We ran r2SCAN+U+rVV10 on the calcium manganese chloride Ca$_{5}$MnCl$_{12}$ (C2/m) and found that its unit-cell volume is 959.0 Å³ and its number of formula units Z is 2.